Within HSE06 + spin-orbit coupling, hole-type charge carriers in tetragonal Ge (germanium) (P4_32_12) is found to have a maximum PF/τ at 300 K of 22 ×10¹⁰ W/(m K² s), a maximum PF/τ at 600 K of 56 ×10¹⁰ W/(m K² s) and a maximum PF/τ at 900 K of 88 ×10¹⁰ W/(m K² s).
Electrons in Ag2SiS3 (Cc) was studied in r2SCAN + spin-orbit coupling, where its maximum PF/τ at 300 K equals 2.0 ×10¹⁰ W/(m K² s), its maximum PF/τ at 600 K equals 5.3 ×10¹⁰ W/(m K² s) and its maximum PF/τ at 900 K equals 9.3 ×10¹⁰ W/(m K² s).
Electrons in AgIn(SeO4)2 (C2/m) was studied in r2SCAN + spin-orbit coupling, where its maximum PF/τ at 300 K equals 2.7 ×10¹⁰ W/(m K² s), its maximum PF/τ at 600 K equals 7.5 ×10¹⁰ W/(m K² s) and its maximum PF/τ at 900 K equals 13 ×10¹⁰ W/(m K² s).
Within HSE06 + spin-orbit coupling, conduction-band electrons in L21 Ru2VGa is found to have a (S²σ/τ)_max at T = 300 K subject to abs(S) ≥ 100 μV/K of 6.3 ×10¹⁰ W/(m K² s).
Hole-type charge carriers in monoclinic CdBeTe2 (Cm) was studied in r2SCAN + spin-orbit coupling, where its maximum PF/τ at 300 K equals 5.1 ×10¹⁰ W/(m K² s), its maximum PF/τ at 600 K equals 16 ×10¹⁰ W/(m K² s) and its maximum PF/τ at 900 K equals 29 ×10¹⁰ W/(m K² s).
Conduction-band electrons in monoclinic Bi2TeO6 (P2_1/c) was studied in HSE06 + spin-orbit coupling, where its maximum PF/τ at 300 K equals 17 ×10¹⁰ W/(m K² s), its maximum PF/τ at 600 K equals 25 ×10¹⁰ W/(m K² s) and its maximum PF/τ at 900 K equals 27 ×10¹⁰ W/(m K² s).
Within HSE06 + spin-orbit coupling, hole-type charge carriers in tetragonal Al4C2SeS (I-4) is found to have a (S²σ/τ)_max at T = 300 K subject to abs(S) ≥ 100 μV/K of 23 ×10¹⁰ W/(m K² s).
Within r2SCAN + spin-orbit coupling, hole-type charge carriers in cubic WO3 (tungsten trioxide) (Im-3) (remark: The undoped crystal's own electrons and holes change the coefficient by 10 μV/K or more up to 10¹⁹ per cm³ at 900 K, and the second set's often at heavier doping and lower temperature too. Those values, of which some even have their sign reversed, hang on the gap, and on giving electrons and holes the same relaxation time. r2SCAN usually makes a gap too narrow. HSE06 gives these bands a gap of 1.89 eV) is found to have a maximum PF/τ at 300 K of 36 ×10¹⁰ W/(m K² s), a maximum PF/τ at 600 K of 57 ×10¹⁰ W/(m K² s) and a maximum PF/τ at 900 K of 71 ×10¹⁰ W/(m K² s).
Within HSE06 + spin-orbit coupling, holes in BiInF6 (R-3) is found to have a maximum PF/τ at 300 K of 23 ×10¹⁰ W/(m K² s), a maximum PF/τ at 600 K of 39 ×10¹⁰ W/(m K² s) and a maximum PF/τ at 900 K of 47 ×10¹⁰ W/(m K² s).
Holes in K2AgSb (Cmcm) was studied in r2SCAN + spin-orbit coupling (remark: The undoped crystal's own electrons and holes change the coefficient by 10 μV/K or more up to 10¹⁸ per cm³ at 900 K, and the second set's often at heavier doping and lower temperature too. Those values hang on the gap, and on giving electrons and holes the same relaxation time. r2SCAN usually makes a gap too narrow. HSE06 gives these bands a gap of 1.67 eV), where its maximum PF/τ at 300 K equals 15 ×10¹⁰ W/(m K² s), its maximum PF/τ at 600 K equals 26 ×10¹⁰ W/(m K² s) and its maximum PF/τ at 900 K equals 32 ×10¹⁰ W/(m K² s).
Conduction-band electrons in tetragonal NaLi3(NH2)4 (I-4) was studied in r2SCAN + spin-orbit coupling, where its maximum PF/τ at 300 K equals 3.1 ×10¹⁰ W/(m K² s), its maximum PF/τ at 600 K equals 8.5 ×10¹⁰ W/(m K² s) and its maximum PF/τ at 900 K equals 15 ×10¹⁰ W/(m K² s).
Within HSE06 + spin-orbit coupling, hole-type charge carriers in orthorhombic Sr2MgP2 (Cmc2_1) is found to have a maximum PF/τ at 300 K of 9.5 ×10¹⁰ W/(m K² s), a maximum PF/τ at 600 K of 24 ×10¹⁰ W/(m K² s) and a maximum PF/τ at 900 K of 37 ×10¹⁰ W/(m K² s).
Hole-type charge carriers in orthorhombic BaCaZr2O6 (Imm2) was studied in r2SCAN + spin-orbit coupling, where its maximum PF/τ at 300 K equals 23 ×10¹⁰ W/(m K² s), its maximum PF/τ at 600 K equals 36 ×10¹⁰ W/(m K² s) and its maximum PF/τ at 900 K equals 41 ×10¹⁰ W/(m K² s).
Conduction-band electrons in rhombohedral BiSb3Te6 (R-3m) was studied in HSE06 + spin-orbit coupling, where its maximum PF/τ at 300 K equals 5.2 ×10¹⁰ W/(m K² s), its maximum PF/τ at 600 K equals 11 ×10¹⁰ W/(m K² s) and its maximum PF/τ at 900 K equals 22 ×10¹⁰ W/(m K² s).
Within r2SCAN + spin-orbit coupling, conduction-band electrons in rhombohedral TlIO3 (thallium(I) iodate) (R3m) is found to have a (S²σ/τ)_max at T = 600 K subject to abs(S) ≥ 100 μV/K of 8.0 ×10¹⁰ W/(m K² s) and a (S²σ/τ)_max at T = 900 K subject to abs(S) ≥ 100 μV/K of 19 ×10¹⁰ W/(m K² s).
Hole-type charge carriers in rhombohedral HgIn4P4S (R3m) was studied in r2SCAN + spin-orbit coupling (remark: The undoped crystal's own electrons and holes change the coefficient by 10 μV/K or more up to 10¹⁸ per cm³ at 900 K, and the second set's often at heavier doping and lower temperature too. Those values hang on the gap, and on giving electrons and holes the same relaxation time. r2SCAN usually makes a gap too narrow. HSE06 gives these bands a gap of 1.16 eV), where its (S²σ/τ)_max at T = 300 K subject to abs(S) ≥ 100 μV/K equals 5.4 ×10¹⁰ W/(m K² s).